Computed values

HSE06 gives EuO(NO3) (space group Aem2) a calculated smallest direct gap of 3.05 eV.
r2SCAN+U predicts that CsNa₂NpI₈ (space group P2/m, No. 10) has a calculated smallest direct gap of 0.11 eV.
r2SCAN predicts that Pb₄TiO₆ (space group Cc, No. 9) has a magnetic moment of 0.00 μB per atom.
a learned potential (on structures that it relaxed and DFT didn't) gives Sc₃VO₆ (space group Ia3̄, No. 206) (ion: H, by: interstitial, directions: 3) a 3D migration barrier of interstitial H (machine-learning potential) of 0.932 eV.